{"formula": "MgNi3Ga2", "sg": "P63/mmc", "xc": "r2SCAN meta-GGA", "ε_2^inter(3 eV)": 9.6, "ε_2^inter(5 eV)": 8.7}
{"formula": "ScPd6Ag", "sg": "P4/mmm", "xc": "r2SCAN meta-GGA", "ε_2^inter(3 eV)": 12, "ε_2^inter(5 eV)": 5.7}
{"formula": "calcium copper germanide (Ca2CuGe6)", "sg": "Amm2, #38", "xc": "r2SCAN meta-GGA", "ε_2^inter(3 eV)": 13, "ε_2^inter(5 eV)": 7.4}
{"formula": "Sr-Mg-Rh-Zn compound Sr2MgRhZn6", "sg": "R-3m, #166", "xc": "r2SCAN meta-GGA", "ε_2^inter(0.5 eV)": 120, "ε_2^inter(0.75 eV)": 66, "ε_2^inter(1 eV)": 53, "ε_2^inter(1.25 eV)": 30, "ε_2^inter(1.5 eV)": 17, "ε_2^inter(2 eV)": 9.0}
{"formula": "Sc-Cu-Al compound Sc2CuAl", "sg": "Amm2, #38", "xc": "r2SCAN meta-GGA", "ε_2^inter(3 eV)": 8.4, "ε_2^inter(5 eV)": 5.5}
{"formula": "K-Ag-Au compound K2Ag2Au", "sg": "Immm, #71", "xc": "r2SCAN meta-GGA", "ε_2^inter(0.5 eV)": 14, "ε_2^inter(0.75 eV)": 5.2, "ε_2^inter(1 eV)": 4.0, "ε_2^inter(1.25 eV)": 18, "ε_2^inter(1.5 eV)": 20, "ε_2^inter(2 eV)": 6.2}
{"formula": "Y8Sn3Te4S", "sg": "R-3m", "xc": "r2SCAN+rVV10", "ε_2^inter(0.5 eV)": 5.3, "ε_2^inter(0.75 eV)": 5.8, "ε_2^inter(1 eV)": 7.3, "ε_2^inter(1.25 eV)": 9.4, "ε_2^inter(1.5 eV)": 10, "ε_2^inter(2 eV)": 9.3}
{"formula": "Sc-Ru-Sn compound ScRu4Sn3", "sg": "I4/mmm, #139", "xc": "r2SCAN meta-GGA", "ε_2^inter(0.5 eV)": 11, "ε_2^inter(0.75 eV)": 4.5, "ε_2^inter(1 eV)": 8.5, "ε_2^inter(1.25 eV)": 13, "ε_2^inter(1.5 eV)": 15, "ε_2^inter(2 eV)": 19}
{"formula": "Pd-Ag-Au compound Pd2Ag5Au4", "sg": "P2/m, #10", "xc": "r2SCAN meta-GGA", "ε_2^inter(0.5 eV)": 50, "ε_2^inter(0.75 eV)": 35, "ε_2^inter(1 eV)": 30, "ε_2^inter(1.25 eV)": 23, "ε_2^inter(1.5 eV)": 19, "ε_2^inter(2 eV)": 14}
{"formula": "Fe-Co compound FeCo5", "sg": "Cmmm, #65", "xc": "r2SCAN meta-GGA", "ε_2^inter(0.5 eV)": 47, "ε_2^inter(0.75 eV)": 26, "ε_2^inter(1 eV)": 16, "ε_2^inter(1.25 eV)": 11, "ε_2^inter(1.5 eV)": 8.1, "ε_2^inter(2 eV)": 13}
{"formula": "Nb-Pd-Ga compound NbPdGa", "sg": "P63/mmc, #194", "xc": "r2SCAN meta-GGA", "ε_2^inter(0.5 eV)": 63, "ε_2^inter(0.75 eV)": 33, "ε_2^inter(1 eV)": 27, "ε_2^inter(1.25 eV)": 32, "ε_2^inter(1.5 eV)": 25, "ε_2^inter(2 eV)": 25}
{"formula": "CaY2Mg", "sg": "P4/mmm", "xc": "r2SCAN meta-GGA", "ε_2^inter(3 eV)": 5.4, "ε_2^inter(5 eV)": 3.0}
{"formula": "ordered CaAu2In0.5Al1.5", "sg": "P-4m2, #115", "xc": "r2SCAN meta-GGA", "ε_2^inter(0.5 eV)": 119, "ε_2^inter(0.75 eV)": 71, "ε_2^inter(1 eV)": 35, "ε_2^inter(1.25 eV)": 22, "ε_2^inter(1.5 eV)": 17, "ε_2^inter(2 eV)": 16}
{"formula": "Sc-Ni-Ga compound Sc2NiGa3", "sg": "Cm, #8", "xc": "r2SCAN meta-GGA", "ε_2^inter(3 eV)": 15, "ε_2^inter(5 eV)": 12}
{"formula": "Ag5BiS6", "sg": "C2/m", "xc": "r2SCAN meta-GGA", "ε_2^inter(0.5 eV)": 53, "ε_2^inter(0.75 eV)": 35, "ε_2^inter(1 eV)": 21, "ε_2^inter(1.25 eV)": 12, "ε_2^inter(1.5 eV)": 11, "ε_2^inter(2 eV)": 6.5}
{"formula": "BiCMgSc2", "sg": "P4/mmm, #123", "xc": "r2SCAN meta-GGA", "ε_2^inter(0.5 eV)": 11, "ε_2^inter(0.75 eV)": 12, "ε_2^inter(1 eV)": 13, "ε_2^inter(1.25 eV)": 17, "ε_2^inter(1.5 eV)": 13, "ε_2^inter(2 eV)": 13}